compound, symmetry, functional, remark, result
FeSe, P4/nmm, rev-vdW-DF2, doubtful, conventional cell volume 72.61 Å³; number of formula units Z 2; volume per atom 18.15 Å³
Ge2Se3, P21, r2SCAN+rVV10, -, conventional cell volume 296.8 Å³; number of atoms in the cell 10
Tl2TiBr2Cl4, C2/m, r2SCAN+rVV10, -, conventional cell volume (18 atoms) 484.0 Å³; volume per atom 26.89 Å³
Zn7Rh2, P-31m, r2SCAN+SOC, -, conventional cell volume 124.9 Å³; number of formula units Z 1
Sr2Nb2O7, Cmc21, PBEsol, -, conventional cell volume 604.1 Å³; number of atoms in the cell 44
Ga4TeS3Se2, Cm, WC, -, conventional cell volume 534.2 Å³; number of formula units Z 2
tetragonal BiOCl, P4/nmm, HSEsol, -, conventional cell volume (Z = 2) 110.1 Å³
B2 CdAg, -, PBE+D3, -, conventional cell volume (2 atoms) 38.81 Å³
RbHg2AlTe4, I222, PBEsol, -, conventional cell volume 572.3 Å³; number of formula units Z 2; volume per atom 35.77 Å³
C6H14N2O10, P-1, r2SCAN+D3(BJ), -, conventional cell volume (Z = 1) 262.3 Å³
LuAu2, I4/mmm, LDA, -, conventional cell volume 112.1 Å³; number of atoms in the cell 6
SrNiRuSi2, F222, PET-OMat-S (machine-learned potential), -, conventional cell volume (Z = 4) 351.1 Å³
SrAl2TiO6, P4/mmm, PBEsol, -, conventional cell volume 98.04 Å³; number of formula units Z 1
hexagonal CdTe, -, PBE, -, conventional cell volume (4 atoms) 145.8 Å³
Mn2Co5Si12, P4/mmm, r²SCAN, -, conventional cell volume 228.4 Å³; number of atoms in the cell 19
Ca2Ru2BC, P4mm, r²SCAN, -, conventional cell volume 119.1 Å³; number of atoms in the cell 6